r2SCAN predicts that Ag2Au4Bi [Cmcm, orthorhombic] has a total magnetic moment per atom of 0.00 Bohr magnetons per atom.
r2SCAN+rVV10 gives Ho7FeI12 [R-3, rhombohedral] a formation energy of -1.35 eV/atom.
r2SCAN with HSE06 band edges gives Al vacancy in GaAlN2 [I-42d] an unpaired-spin count for q = -2 of 1 and an unpaired-spin count for q = -3 of 0.00.
r2SCAN gives Gd2Ge2O7 [P1, triclinic] a bulk modulus B_0 of 125 GPa.
r2SCAN predicts that Ba5Zr2N6 [C2/c, monoclinic] has an average Ba Bader charge of 1.35 e, an average Zr Bader charge of 2.09 e and an average N Bader charge of -1.82 e.
r2SCAN gives La2Zr3Ge4 [P21/c, monoclinic] a magnetic polarization J of 0.054 T and a spin polarization at the Fermi level of -14 %.
r2SCAN predicts that Ba2Nb5O9 [P4/mmm, tetragonal] has an EFG tensor eigenvalue V_zz for Ba of -0.57 ×10²¹ V/m², an EFG asymmetry (Ba) of 0.00, a magnitude of the Ba quadrupole coupling constant of 3.27 MHz and a position of the highest-frequency peak in the barium NQR spectrum of 1.63 MHz.
r2SCAN shifted to the HSE06 gap gives Li4SnO4 [Cmcm, orthorhombic] a n_a(589 nm) of 1.80, a RI at 589 nm (along b) of 1.75 and a n (E ∥ c, λ = 589 nm) of 1.76.
r2SCAN gives KNbO(P2O7) [P21/c, monoclinic] a m_h* (6° from a) of 8.2 mₑ, an effective hole mass parallel to b of 31 mₑ and a hole effective mass at 6° from the c* axis of 39 mₑ.
r2SCAN shifted to the HSE06 gap gives Li3BiZn2O6 [C2/m, monoclinic] a direct absorption onset at α = 1 μm⁻¹ of 3.90 eV, a calculated absorption onset relative to the band gap of 0.80 eV, a direct absorption onset at α = 10 μm⁻¹ of 4.19 eV, an absorption coefficient at 589 nm from direct transitions of 0.00 per μm and a photovoltaic efficiency limit of a 0.5 μm film from direct optical transitions of 0.5 %.
r2SCAN gives SrMgSF2 [P4mm] a NLO coefficient d_powder of 0.89 pm/V, a largest nonlinear optical coefficient d with fundamental and second harmonic polarised in the same direction of 1.61 pm/V and a Miller's delta of 0.101 pm/V.
r2SCAN gives La4NS3Cl3 [P63mc] an EFG tensor eigenvalue V_zz for N of 1.26 ×10²¹ V/m², an EFG asymmetry (N) of 0.00, a magnitude of the N quadrupole coupling constant of 0.622 MHz, a position of the highest-frequency peak in the nitrogen NQR spectrum of 0.467 MHz, an EFG tensor eigenvalue V_zz for S of 1.23 ×10²¹ V/m² and an EFG asymmetry (S) of 0.74.